Simulation summary

We ran r²SCAN+rVV10 on Fr3RbS2 (P-4m2) and found that its volume is 44.6 Å³ per atom.

We ran DFT-r2SCAN on Sc₃PSe₂ (Immm) and found that its volume is 19.9 Å³ per atom.

When Ta₂ON₂ (Pca2₁) is calculated with DFT-r2SCAN, the density is 11.92 g/cm³, the energy above competing phases is 58 meV/atom, the cohesive energy is 7.46 eV/atom and the states at Fermi level is 0.01 per eV per atom.

When Sn₇Mg₁₂Sr₂ (I4/mmm) is calculated with DFT-r2SCAN, the volume is 26.9 Å³ per atom.

When Ag₇Sr₂ (Cmcm) is calculated with DFT-r2SCAN, the volume is 21.9 Å³ per atom.

We ran DFT-r2SCAN on Al₇Cu₂Y₂Eu (R3̄m) and found that its formation energy is -0.51 eV per atom.

We ran r²SCAN with HSE06 band edges on the interface between VZn₃ and 6H-SiC(0001̄) (remark: this method failed its lab check) and found that its electron barrier is 1.30 eV and its hole barrier is 1.61 eV.

When CuHfSiP (P4/nmm) is calculated with DFT-r2SCAN, the permittivity at 633 nm (ε1) is 8.6 and the permittivity at 633 nm (ε2) is 17.